Computed values

Within r2SCAN+rVV10, AgTh₄Se₃ (I4/mmm, tetragonal) is found to have a net moment per formula unit of 0.00 μB.
KBaVO₄ (Pnma, orthorhombic) was studied in DFT-r2SCAN, where its net moment per formula unit equals 0.00 μB.
VSi₄C₅ (P3m1, trigonal) was studied in DFT-HSE06 (remark: another spin order may be lower), where its net moment per formula unit equals 1.0 μB.
Within r2SCAN+U, CaFe7O12 (Immm) (remark: the magnetic order is undecided) is found to have a net moment per formula unit of 0.00 μB.
CaGd₂H₆ (I4/mmm, tetragonal) was studied in DFT-r2SCAN, where its net moment per formula unit equals 14.78 μB.
Nd₂CdSb₄ (P4̄m2, tetragonal) was studied in r2SCAN+rVV10 (remark: 4f moments left out), where its net moment per formula unit equals 0.00 μB.
Within DFT-PBE, FePdSn₃Pb (C2, monoclinic) (remark: another spin order may be lower) is found to have a net moment per formula unit of 1.51 μB.
Within DFT-HSE06, Ta5Mn4Fe (P4/mmm) is found to have a net moment per formula unit of 1.09 μB.
Nb2WReS8 (P3m1) was studied in DFT (LDA), where its net moment per formula unit equals 0.04 μB.
Within DFT-PBEsol, KGaO2 (P212121) is found to have a net moment per formula unit of 0.00 μB.
Within DFT-r2SCAN, Co₂Si (dicobalt silicide) (Pnma, orthorhombic) is found to have a net moment per formula unit of 1.5 μB.
Within r2SCAN+rVV10, Al₂ZrS₅ (P2₁/m, monoclinic) is found to have a net moment per formula unit of 0.00 μB.
Mg2HgCdS4 (I-42m) was studied in DFT-r2SCAN, where its net moment per formula unit equals 0.00 μB.
Within DFT-r2SCAN, KAlW2O8 (R-3m) is found to have a net moment per formula unit of 0.00 μB.
BaMgSn (P4/nmm, tetragonal) was studied in DFT-r2SCAN, where its net moment per formula unit equals 0.00 μB.
Hf₅PtBi₂ (I4/mcm, tetragonal) was studied in r2SCAN+rVV10 (remark: the magnetic order is undecided), where its net moment per formula unit equals 0.97 μB.